Calculated properties

We ran r2SCAN on Mg3MoN4 (Pmn21) (evaluated at temperature T = 300 K) and found that its third- to second-order force ratio F_3/F_2 in percent at classical thermal displacements is 15, its 4ph percentage of the scattering rate of heat-carrying modes is 2 and its percentage contribution of tunneling to thermal conductivity is 1.
We ran rev-vdW-DF2 on 3R-S2Ta and found that its magnetic moment is 0.00 Bohr magnetons per atom.
We ran r2SCAN+U+rVV10 on F6Ge2Mn (C2/c) and found that its volume per atom is 15.6 Å3/atom.
When AlFe2Mn (P4mm) is calculated with r2SCAN, the plasma energy is 4.97 eV, the rms band velocity at the Fermi level is 4.22 ×10⁵ m/s, the ρ·λ is 10.8 ×10⁻¹⁶ Ω m², the lowest Drude plasma frequency is 4.96 eV, the largest intraband plasma frequency is 4.97 eV and the resistivity–mean free path product along the best axis is 10.4 ×10⁻¹⁶ Ω m².
We ran r2SCAN on Ga-site Al (Al_Ga) in amorphous In–Ga–Zn–O (14.3 at.% In, 14.3 at.% Ga, 14.3 at.% Zn and 57.1 at.% O) (EF = E_VBM, μ_Al = E(fcc Al), μ_Ga = E(α-Ga), energies per atom, average over sites) (remark: the same calculation in HSE06 failed its lab check; a learned potential made the glass) and found that its E_form for charge state +1 is -2.80 eV and its E_form for charge state 0 is -2.87 eV.
We ran PBEsol on Nb2PtSi2 (Immm) and found that its lowest Γ-point phonon frequency excluding acoustic modes (imaginary reported as negative) is 114.0 cm^-1, its EPC constant λ is 0.296 and its electronic mean free path at room temperature is 7.957 nm.
We ran r2SCAN on Cu3PSe4 (P-43m) and found that its lattice constant a is 5.476 Å, its ρ is 5.436 g cm⁻³ and its ⟨d_NN⟩ is 2.350 Å.
We ran r2SCAN + spin-orbit coupling on positive charge carriers (holes) in orthorhombic Ru2Si3 (remark: The undoped crystal's own electrons and holes change the coefficient by 10 μV/K or more up to 10¹⁸ per cm³ at 900 K, and the second set's often at heavier doping and lower temperature too. Those values hang on the gap, and on giving electrons and holes the same relaxation time. HSE06 gives these bands a gap of 1.08 eV) and found that its thermopower at 600 K for a doping level of 1e+18 cm⁻³ is 441 μV K⁻¹, its thermopower at 600 K for a doping level of 1e+19 cm⁻³ is 252 μV K⁻¹, its thermopower at 600 K for a doping level of 1e+20 cm⁻³ is 93 μV K⁻¹ and its thermopower at 600 K for a doping level of 1e+21 cm⁻³ is 36 μV K⁻¹.